DFT results

Calculations on BC2N (space group R3m) with r2SCAN yield a magnetic moment per atom of 0.0 Bohr magnetons per atom.
Calculations on ThNF (space group P4/nmm) with r2SCAN yield a magnetic moment per atom of 0.0 Bohr magnetons per atom.
With r²SCAN+rVV10, we obtain for Li2PbSe2 (space group P-3m1) a magnetic moment per atom of 0.0 Bohr magnetons per atom.
With r2SCAN, we obtain for TiSi2O6 (space group I-42d) a magnetic moment per atom of 0.0 Bohr magnetons per atom.
Calculations on LuB2C (space group Pbam) with r²SCAN+rVV10 yield a magnetic moment per atom of 0.0 Bohr magnetons per atom.
With r²SCAN+U, we obtain for Ni2F5 (space group C2/c) a magnetic moment per atom of 0.7 Bohr magnetons per atom.
Calculations on Mn2PBr (space group Cm) (ε_[100] = +2%, uniaxial) with PBE yield a magnetic moment per atom of 0.0 Bohr magnetons per atom.
Calculations on YZrNS2 (space group Fddd) with r2SCAN yield a magnetic moment per atom of 0.0 Bohr magnetons per atom.
Calculations on LuBeSn (space group P63/mmc) with r2SCAN yield a magnetic moment per atom of 0.0 Bohr magnetons per atom.
With PBE, we obtain for La5Sn4 (space group Cmce) a magnetic moment per atom of 0.0 Bohr magnetons per atom.
With r²SCAN+rVV10, we obtain for Pd2TeI2 (space group Cccm) a magnetic moment per atom of 0.0 Bohr magnetons per atom.
Calculations on Ge3Sb2As4Te (space group R3m) with vdW-DF3-opt2 yield a magnetic moment per atom of 0.0 Bohr magnetons per atom.
With PBE, we obtain for TlCuThSe3 (space group Cmcm) a magnetic moment per atom of 0.0 Bohr magnetons per atom.
With r²SCAN+rVV10, we obtain for CsRuNb2S3 (space group Pm) a magnetic moment per atom of 0.0 Bohr magnetons per atom.
Calculations on BiCl3 (space group P-3) with r²SCAN+D4 yield a magnetic moment per atom of 0.0 Bohr magnetons per atom.
Calculations on MnFePtPd5 (space group Pmmm) with PBEsol yield a magnetic moment per atom of 1.1 Bohr magnetons per atom.
Calculations on Tl2TeCl6 (space group Fm-3m) with HSEsol yield a magnetic moment per atom of 0.0 Bohr magnetons per atom.
Calculations on HfCu (space group P4/nmm) with PBEsol yield a magnetic moment per atom of 0.0 Bohr magnetons per atom.
Calculations on Pt6HgIn5 (space group P-6m2) with r²SCAN+rVV10 yield a magnetic moment per atom of 0.0 Bohr magnetons per atom.
With PBE, we obtain for HfH3(BH4) (space group Pccm) a magnetic moment per atom of 0.0 Bohr magnetons per atom.
Calculations on Ti4Ni2Cu2Hg3 (space group I4/mmm) with r2SCAN (remark: the magnetic order is undecided) yield a magnetic moment per atom of 0.0 Bohr magnetons per atom.
With r2SCAN, we obtain for CaMgB4 (space group P6/mmm) a magnetic moment per atom of 0.0 Bohr magnetons per atom.
Calculations on PrNiGe (space group P4/nmm) with r2SCAN (remark: 4f moments left out) yield a magnetic moment per atom of 0.0 Bohr magnetons per atom.
With r²SCAN+rVV10, we obtain for HfGeTe3 (space group C2/m) a magnetic moment per atom of 0.0 Bohr magnetons per atom.